Within r2SCAN+U, BaCrF7 (P21/c) is found to have an EFG tensor eigenvalue V_zz for Ba of -7.61 ×10²¹ V/m², a quadrupole asymmetry parameter for barium of 0.44, a Ba quadrupolar coupling magnitude of 43.4 MHz, a frequency of the uppermost Ba NQR line of 22.4 MHz, an EFG tensor eigenvalue V_zz for Cr of 8.52 ×10²¹ V/m² and a quadrupole asymmetry parameter for chromium of 0.54.

Y2Sc3Ir2 (C2/m) was studied in r2SCAN meta-GGA, where its EFG tensor eigenvalue V_zz for Y equals 6.87 ×10²¹ V/m².

Within r2SCAN meta-GGA, Ba2Pt4Sn3As (P-4m2) is found to have an EFG tensor eigenvalue V_zz for Ba of -1.59 ×10²¹ V/m², a quadrupole asymmetry parameter for barium of 0.68, a Ba quadrupolar coupling magnitude of 9.07 MHz, a frequency of the uppermost Ba NQR line of 4.87 MHz, an EFG tensor eigenvalue V_zz for As of -9.56 ×10²¹ V/m² and a quadrupole asymmetry parameter for arsenic of 0.00.

Within r2SCAN meta-GGA, HfZr5Al2 (Pbam) is found to have an EFG tensor eigenvalue V_zz for Hf of -4.31 ×10²¹ V/m², a quadrupole asymmetry parameter for hafnium of 0.03, a Hf quadrupolar coupling magnitude of 351 MHz, a frequency of the uppermost Hf NQR line of 75.3 MHz, an EFG tensor eigenvalue V_zz for Al of -0.11 ×10²¹ V/m² and a quadrupole asymmetry parameter for aluminum of 0.17.

BaSm2FeS5 (I4/mcm) was studied in r2SCAN meta-GGA, where its EFG tensor eigenvalue V_zz for Ba equals -4.02 ×10²¹ V/m², its quadrupole asymmetry parameter for barium equals 0.00, its Ba quadrupolar coupling magnitude equals 22.9 MHz, its frequency of the uppermost Ba NQR line equals 11.5 MHz, its EFG tensor eigenvalue V_zz for Fe equals -5.03 ×10²¹ V/m² and its quadrupole asymmetry parameter for iron equals 0.01.

Within r2SCAN+rVV10, Ca3AsCl3 (Pm-3m) is found to have an EFG tensor eigenvalue V_zz for Ca of -5.04 ×10²¹ V/m², a quadrupole asymmetry parameter for calcium of 0.00, a Ca quadrupolar coupling magnitude of 4.98 MHz, a frequency of the uppermost Ca NQR line of 1.07 MHz, an EFG tensor eigenvalue V_zz for As of 0.00 ×10²¹ V/m² and an EFG tensor eigenvalue V_zz for Cl of -5.07 ×10²¹ V/m².

Within r2SCAN meta-GGA, CrCo2ZnN (P4/mmm) is found to have an EFG tensor eigenvalue V_zz for N of -3.76 ×10²¹ V/m², a quadrupole asymmetry parameter for nitrogen of 0.00, a N quadrupolar coupling magnitude of 1.86 MHz and a frequency of the uppermost N NQR line of 1.39 MHz.

Within r2SCAN+rVV10, BaPtAgBi2 (P4/nmm) is found to have an EFG tensor eigenvalue V_zz for Ba of 3.61 ×10²¹ V/m², a quadrupole asymmetry parameter for barium of 0.00, a Ba quadrupolar coupling magnitude of 20.6 MHz, a frequency of the uppermost Ba NQR line of 10.3 MHz, an EFG tensor eigenvalue V_zz for Ag of -1.53 ×10²¹ V/m² and a quadrupole asymmetry parameter for silver of 0.00.

LaFeSn2 (P-1) was studied in r2SCAN meta-GGA, where its EFG tensor eigenvalue V_zz for La equals -3.24 ×10²¹ V/m², its quadrupole asymmetry parameter for lanthanum equals 0.42, its La quadrupolar coupling magnitude equals 16.1 MHz, its frequency of the uppermost La NQR line equals 3.40 MHz, its EFG tensor eigenvalue V_zz for Fe equals 3.28 ×10²¹ V/m² and its quadrupole asymmetry parameter for iron equals 0.77.

Ti2S3 (P-31c) was studied in r2SCAN meta-GGA, where its EFG tensor eigenvalue V_zz for S equals 1.38 ×10²¹ V/m², its quadrupole asymmetry parameter for sulfur equals 0.72, its S quadrupolar coupling magnitude equals 2.31 MHz and its frequency of the uppermost S NQR line equals 1.25 MHz.

CoRhAs (P4/nmm) was studied in r2SCAN meta-GGA, where its EFG tensor eigenvalue V_zz for Co equals 2.81 ×10²¹ V/m², its quadrupole asymmetry parameter for cobalt equals 0.70, its Co quadrupolar coupling magnitude equals 28.6 MHz, its frequency of the uppermost Co NQR line equals 5.81 MHz, its EFG tensor eigenvalue V_zz for Rh equals -1.58 ×10²¹ V/m² and its quadrupole asymmetry parameter for rhodium equals 0.11.

Within r2SCAN meta-GGA, Ti6Mn5Fe (Immm) is found to have an EFG tensor eigenvalue V_zz for Fe of -0.13 ×10²¹ V/m² and a quadrupole asymmetry parameter for iron of 0.16.